r²SCAN+rVV10 run on C8H14CaN4O8S2 in P-1 finished: calculated minimum direct band gap = 3.40 eV
DFT-r2SCAN run on AgMgSc in P-62m finished: G-modulus = 19.8 GPa, Young's modulus of elasticity = 54.1 GPa, transverse contraction ratio = 0.37, ρ_calc = 4.73 g/cm³, bulk modulus of elasticity = 68.4 GPa, AU = 4.5
DFT-r2SCAN run on TaRh8 in I4/mmm finished: single-crystal elastic constant C11 = 500 GPa, single-crystal elastic constant C12 = 120 GPa, single-crystal elastic constant C13 = 209 GPa, single-crystal elastic constant C33 = 414 GPa, single-crystal elastic constant C44 = 189 GPa, single-crystal elastic constant C66 = 113 GPa
r²SCAN+rVV10 run on Rb2GeCl5F in I4mm finished: nearest-neighbour Ge–F distance = 1.79 Å, nearest-neighbour Ge–Cl distance = 2.30 Å, nearest-neighbour Rb–Cl distance = 3.41 Å